Computed values

r²SCAN+SOC predicts that Ru₂Mo₂CN (space group Imm2) (remark: doubtful: it includes the strain energy of another functional's geometry) has a heat of formation of 0.10 eV per atom.
r²SCAN+rVV10 gives RbNaZn2Sb2 (space group P-3m1) a heat of formation of -0.44 eV per atom.